Q: What does r2SCAN+rVV10 give for KLiBe2As2 [P-3m1]?
A: The formation energy is -0.54 eV/atom.

Task: estimate the r²SCAN result for RhCuSe2 [R3m].
Answer: formation energy -0.35 eV/atom

Q: What does r²SCAN give for RbOCN [P4/mmm]?
A: The formation energy is -1.05 eV/atom.

Q: What does r²SCAN give for Ir3Zr3Hf2N [P4/mmm]?
A: The formation energy is -1.07 eV/atom.

Task: estimate the r2SCAN+U result for MnLa2LiO6 [P21/c].
Answer: formation energy -2.84 eV/atom

Q: What does HSE give for BiLuCl3F3 [P-6]?
A: The formation energy is -2.42 eV/atom.

Task: estimate the r2SCAN+rVV10 result for Cs2PdCl4 (cesium tetrachloropalladate(II)) [P4/mmm].
Answer: formation energy -1.69 eV/atom

Task: estimate the r2SCAN+rVV10 result for Zn(OH)2·3H2O [C2].
Answer: formation energy -1.13 eV/atom

Task: estimate the r2SCAN+U result for KBaFe2O6 [R-3m].
Answer: formation energy -1.78 eV/atom

Task: estimate the r2SCAN+rVV10 result for Zn5Li4Si3 [P3m1].
Answer: formation energy -0.16 eV/atom

Q: What does r²SCAN give for Sn2InRh2 [P-3m1]?
A: The formation energy is -0.46 eV/atom.

Q: What does r2SCAN+rVV10 give for AcPbClF4 [R3m]?
A: The formation energy is -3.45 eV/atom.

Task: estimate the r²SCAN result for Tc4TiZr4 [I4/mmm].
Answer: formation energy -0.37 eV/atom

Q: What does r²SCAN give for rock-salt lithium hydride?
A: The formation energy is -0.47 eV/atom.
Experiment gives it a formation enthalpy of -21.34 kcal/mol (NaCl type).

Q: What does GGA-PBE give for W2TaCu [P4mm]?
A: The formation energy is 0.16 eV/atom.

Task: estimate the r2SCAN+rVV10 result for KSbSe2S [P21].
Answer: formation energy -0.61 eV/atom

Q: What does r2SCAN+rVV10 give for Os4LaKP4 [Cmmm]?
A: The formation energy is -0.64 eV/atom.

Task: estimate the r2SCAN+rVV10 result for Au2LiI3 [Fmmm].
Answer: formation energy -0.41 eV/atom

Q: What does r2SCAN+rVV10 give for K5NaP2 [P-6m2]?
A: The formation energy is -0.37 eV/atom.

Task: estimate the r²SCAN result for Sr2Cu2CoO2Se2 [I4/mmm].
Answer: formation energy -1.52 eV/atom

Task: estimate the r²SCAN result for Rb2PoO3 [P-3].
Answer: formation energy -1.43 eV/atom

Q: What does r2SCAN+rVV10 give for Sr2Ni5O10Br2 [P-1]?
A: The formation energy is -1.48 eV/atom.

Q: What does GGA-PBEsol give for Hf2N2Po [P63/mmc]?
A: The formation energy is -1.38 eV/atom.

Task: estimate the r2SCAN+rVV10 result for Tc3Nb3Cs2S6 [P-6].
Answer: formation energy -1.07 eV/atom

Task: estimate the r2SCAN+U result for RhMnSrO6 [P312].
Answer: formation energy -1.70 eV/atom

Q: What does GGA-PBEsol give for PtRb2C2 [P-3m1]?
A: The formation energy is -0.02 eV/atom.

Q: What does r2SCAN+rVV10 give for ThOS (thorium oxysulfide) [P4/nmm]?
A: The formation energy is -3.41 eV/atom.

Task: estimate the r2SCAN+U+rVV10 result for WFeO4Cl [P4/nmm].
Answer: formation energy -1.81 eV/atom

Task: estimate the r2SCAN+rVV10 result for InAlS2 [I4/mcm].
Answer: formation energy -1.01 eV/atom

Task: estimate the r²SCAN result for L12 InMg3 [Pm-3m].
Answer: formation energy -0.11 eV/atom

Q: What does r²SCAN give for LaAlN2 [P4/nmm]?
A: The formation energy is -1.49 eV/atom.

Q: What does PET-MAD-S 1.6 (machine-learned potential) give for InAl2GaN4 [I-42m]?
A: The formation energy is -0.98 eV/atom.